compound & space group & case & functional & (-/0) thermodynamic transition level above the valence band edge [eV] & (-/0) thermodynamic transition level below the conduction band edge [eV] \\
\hline
Au$_2$BaP$_4$ & Fddd & silicon substitutional on phosphorus (SiP) & DFT-HSE06 & 0.25 & 0.44 \\